DFT results

Crystal & Space group & Case & observed & Theory & Remark & Result \\
\hline
a-Zn-Si-O (cation ratio Zn:Si = 79:21) & - & - & - & r²SCAN+rVV10 & a learned potential made the glass & specific heat capacity in the harmonic approximation at 100 K 0.249 J/g·K; specific heat capacity in the harmonic approximation at 150 K 0.351 J/g·K; specific heat capacity in the harmonic approximation at 200 K 0.429 J/g·K; specific heat capacity in the harmonic approximation at 250 K 0.489 J/g·K; specific heat capacity in the harmonic approximation at room temperature 0.534 J/g·K; specific heat capacity in the harmonic approximation at 400 K 0.594 J/g·K \\
Ba$_2$GaSi & Amm2, #38 & - & - & r2SCAN meta-GGA & - & B 27.6 GPa \\
VMo$_8$ & I4/mmm, #139 & - & - & r2SCAN meta-GGA & - & 3d orbital population per V atom (occupied states) 3.8; E$_F$-referenced center of mass of the occupied V 3d partial DOS -1.94 eV; 4d orbital population per Mo atom (occupied states) 5.2; E$_F$-referenced center of mass of the occupied Mo 4d partial DOS -2.85 eV \\
BaGaF$_5$ & P2$_1$2$_1$2$_1$, #19 & sulfur incorporated on the fluorine sublattice, site 4a at 0.02 0.86 0.0, in the growth that favours it most & - & r²SCAN with HSE06 band edges & further charges may be stable & formation energy for E$_F$ in the middle of the band gap 2.43 eV \\
NaTl-type LiCd & - & - & - & r2SCAN meta-GGA & - & density ρ 5.34 g/cm³; energy relative to competing phases -18 meV/atom; atomisation energy per atom 1.59 eV per atom; electronic DOS g(E$_F$) 0.31 per eV per atom \\
Tl$_4$SiS$_4$ & Cc, #9 & - & - & r²SCAN+rVV10 & - & electron density-of-states effective mass 1.6 mₑ; conduction-band effective DOS at room temperature 5e+19 cm⁻³; energy offset of the second conduction band from the first 0.00 eV; m$_h$* 1.5 mₑ; density-of-states mass m$_d$* for holes 1.7 mₑ; 300 K effective density of valence-band states N$_V$ 5.6e+19 cm⁻³ \\
Li$_8$Nb$_2$O$_9$ & P$\bar{1}$, #2 & oxygen-site vacancy, site 2i at 0.42 0.36 0.06 & - & HSE06 hybrid DFT & further charges may be stable & transition level ε(+2/+1) measured from the VBM 3.82 eV; transition level ε(+2/+1) measured down from the CBM 1.12 eV; transition level ε(+1/0) measured from the VBM 4.25 eV; transition level ε(+1/0) measured down from the CBM 0.69 eV \\
Ag$_3$I$_2$Cl & P3m1, #156 & - & - & r²SCAN+rVV10 shifted to the HSE06 gap & - & static index of refraction (electronic only) 2.08; high-frequency dielectric constant ε$_∞$ 4.35; real part of the complex refractive index at 589 nm 2.23; long-wavelength birefringence 0.011; birefringence at a wavelength of 589 nm 0.016; direct optical absorption onset E$_{onset}$ at 1 μm⁻¹ 2.21 eV \\
BaFe$_2$Ga$_9$ & P6/mmm, #191 & - & - & r2SCAN meta-GGA & - & V$_{zz}$(Ba) 1.74 ×10²¹ V/m²; η$_Q$(Ba) 0.00; magnitude of the Ba quadrupole coupling constant 9.93 MHz; highest-frequency Ba NQR line 4.97 MHz; V$_{zz}$(Fe) 6.37 ×10²¹ V/m²; η$_Q$(Fe) 0.00 \\
Cu$_2$CdSiS$_4$ & Pmn2$_1$, #31 & at 2.5 GPa & - & r2SCAN meta-GGA & - & lowest optical phonon frequency at Γ (imaginary shown as negative) 48.71 cm-1; mean electronic dielectric constant ε$_∞$ 6.760; long-wavelength refractive index n$_∞$ averaged over polarisation directions 2.600 \\
silicon dioxide (SiO$_2$) & Ibam, #72 & - & SiO2 (amorphous, fused quartz fiber): density 2.2 g/cm³; SiO2 (α-quartz, P3221): cohesive energy 1859 kJ/mol, or 6.4226 eV per atom (298 K, enthalpy of atomisation from thermochemical data) & r2SCAN meta-GGA & - & hull distance 0.0 meV/atom; atomisation energy per atom 6.47 eV per atom; density ρ 2.57 g/cm³ \\
Pm6TcO12 & R-3 & - & - & r2SCAN meta-GGA & 4f levels left out & hull distance 6 meV/atom; density ρ 6.86 g/cm³; total magnetization excluding 4f moments 1 μB per formula unit \\
Nb$_4$Rh$_3$Ir & Pmmm, #47 & - & - & r2SCAN meta-GGA & - & mean atoms-in-molecules (AIM) charge on Nb 1.08 e; mean atoms-in-molecules (AIM) charge on Rh -1.01 e; mean atoms-in-molecules (AIM) charge on Ir -1.31 e \\
La$_3$NOSeS & Cm, #8 & - & - & r2SCAN meta-GGA & - & density ρ 5.577 g/cm³; average nearest-neighbor distance ⟨d$_{NN}$⟩ 2.519 Å; a 16.04 Å; b-axis lattice constant 4.130 Å; c lattice constant 10.09 Å; angle β between the conventional lattice vectors a and c 96.21 ° \\
ScMn$_2$Al$_5$ & I4/mmm, #139 & (100) face, 5.9 Å film & - & r2SCAN meta-GGA & - & γ$_{surf}$ 1.64 J/m2 \\
Nb5As3 & Pnma & - & - & r2SCAN meta-GGA & - & optical reflectivity R at 450 nm 51 %; optical reflectivity R at 550 nm 54 %; optical reflectivity R at 633 nm 55 %; optical reflectivity R at 650 nm 56 % \\